Simulation summary

## BiNi2InO6 [R3, no. 146], element: Ni
PBEsol+U+V (U and V by linear response) results
highest PBEsol+U+V on-site magnetic moment: 1.68 μ_B